Q: What does r²SCAN give for the (111) surface of YbCd (Pm-3m) (ending in Yb over Cd)?
A: The work function is 2.63 eV.

Task: estimate the r2SCAN+rVV10 result for P4/nmm SnO(001) on I-4 Cu2ZnSnS4(100).
Answer: work of separation 0.479 J/m², shortest distance across 2.45 Å and interface dipole -0.929 eV